compound	functional	remark	result
orthorhombic Ag2O3 (010) deposited on c-BN (110)	r2SCAN+rVV10 with HSE06 band edges	-	Ev(Ag2O3) - Ev(BN) 0.07 eV; Ec(Ag2O3) - Ec(BN) -4.02 eV
chalcopyrite CuInTe2 (110) deposited on cubic CuI (110)	r2SCAN+rVV10 with dielectric-dependent hybrid r2SCAN band edges	not checked against measurements	Ev(CuInTe2) - Ev(CuI) 0.75 eV; Ec(CuInTe2) - Ec(CuI) -1.41 eV
cubic NaBr (100) deposited on orthorhombic Ba2PdF6 (100)	r2SCAN+rVV10 with HSE06 band edges	-	Ev(NaBr) - Ev(Ba2PdF6) 0.156 eV; Ec(NaBr) - Ec(Ba2PdF6) 1.47 eV
cubic InP (110) deposited on tetragonal InGaAs2 (100) [zincblende (110)]	r2SCAN+rVV10 with HSE06 band edges	not checked against measurements	Ev(InP) - Ev(InGaAs2) -0.53 eV; Ec(InP) - Ec(InGaAs2) 0.29 eV
P63/mmc MoS2(0001) on Fm-3m Li2O(111)	r2SCAN+rVV10 with HSE06 band edges	-	Ev(MoS2) - Ev(Li2O) -0.0754 eV; Ec(MoS2) - Ec(Li2O) -5.30 eV
zinc-blende AlSb (110) deposited on tetragonal SnO2 (101), coincidence cell 2	r2SCAN+rVV10 with HSE06 band edges	-	Ev(AlSb) - Ev(SnO2) 2.99 eV; Ec(AlSb) - Ec(SnO2) 1.70 eV
6H SiC(0001)B on P63/mmc MoTe2(0001)	r2SCAN+rVV10 with HSE06 band edges	-	Ev(SiC) - Ev(MoTe2) -0.0816 eV; Ec(SiC) - Ec(MoTe2) 1.62 eV
tetragonal Ba4As2O (001) deposited on orthorhombic AlInN2 (010) [wurtzite (10-10)]	r2SCAN+rVV10 with HSE06 band edges	-	Ev(Ba4As2O) - Ev(AlInN2) 0.877 eV; Ec(Ba4As2O) - Ec(AlInN2) -0.506 eV
cubic SiGe (110) deposited on trirutile Bi2MgO6 (110)	r2SCAN+rVV10 with HSE06 band edges	-	Ev(SiGe) - Ev(Bi2MgO6) 1.90 eV; Ec(SiGe) - Ec(Bi2MgO6) 1.84 eV
hexagonal ZnS (10-10) [4H polytype] deposited on emplectite BiCuS2 (001)	r2SCAN+rVV10 with HSE06 band edges	-	Ev(ZnS) - Ev(BiCuS2) -0.537 eV; Ec(ZnS) - Ec(BiCuS2) 1.70 eV
orthorhombic RuGa2 (111) deposited on zircon-type CaCrO4 (101)	r2SCAN+rVV10 with HSE06 band edges	-	Ev(RuGa2) - Ev(CaCrO4) 3.60 eV; Ec(RuGa2) - Ec(CaCrO4) 0.63 eV
monoclinic ZrS3 (001) deposited on cubic RbCaF3 (110)	r2SCAN+rVV10 with HSE06 band edges	-	Ev(ZrS3) - Ev(RbCaF3) 2.63 eV; Ec(ZrS3) - Ec(RbCaF3) -4.12 eV
orthorhombic MgB7 (010) deposited on cubic Ge (110)	r2SCAN+rVV10 with HSE06 band edges	-	Ev(MgB7) - Ev(Ge) -0.289 eV; Ec(MgB7) - Ec(Ge) 1.19 eV
tetragonal LaCuOS (102) deposited on tetragonal AlInP2 (100) [zincblende (110)]	r2SCAN+rVV10 with HSE06 band edges	-	Ev(LaCuOS) - Ev(AlInP2) -0.05 eV; Ec(LaCuOS) - Ec(AlInP2) 0.62 eV
I-42d MgSiAs2(001) on F-43m ZnSe(100), fit 2	r2SCAN+rVV10	not checked against measurements	Ev(MgSiAs2) - Ev(ZnSe) 0.29 eV; Ec(MgSiAs2) - Ec(ZnSe) -0.04 eV
rhombohedral KNdS2 (10-14) deposited on tetragonal BaTiO3 (110), coincidence cell 2	r2SCAN+rVV10 with HSE06 band edges	4f levels left out	Ev(KNdS2) - Ev(BaTiO3) 1.85 eV; Ec(KNdS2) - Ec(BaTiO3) 1.64 eV